DFT results

compound & space group & case & method & remark & result \\
\hline
BaAl$_{2}$(P$_{2}$O$_{7}$)$_{2}$ & P$\bar{1}$ & V$_{O}$, Wyckoff 2i, at 0.07 0.68 0.26 in direct coordinates & r²SCAN with HSE06 band edges & - & number of unpaired electrons in the +2 charge state 0.00; number of unpaired electrons in the +1 charge state 1; number of unpaired electrons in the 0 charge state 0.00; number of unpaired electrons in the -1 charge state 1; number of unpaired electrons in the -2 charge state 0.00 \\
Ag$_{2}$W$_{2}$O$_{7}$ & P$\bar{1}$ & V$_{Ag}$, Wyckoff 2i, at 0.22 0.83 0.54 in direct coordinates & r²SCAN with HSE06 band edges & further charges may be stable & number of unpaired electrons in the 0 charge state 1; number of unpaired electrons in the -1 charge state 0.00 \\
A-type La$_{2}$O$_{3}$ & - & Cr$_{La}$ & r²SCAN with HSE06 band edges & - & number of unpaired electrons in the +3 charge state 0.00; number of unpaired electrons in the +2 charge state 1; number of unpaired electrons in the +1 charge state 2; number of unpaired electrons in the 0 charge state 3; number of unpaired electrons in the -1 charge state 4; number of unpaired electrons in the -2 charge state 5 \\
Mg2TeSe & P3m1 & F on Se's site & r²SCAN+rVV10 with HSE06 band edges & - & number of unpaired electrons in the +1 charge state 0.00; number of unpaired electrons in the 0 charge state 1; number of unpaired electrons in the -1 charge state 0.00 \\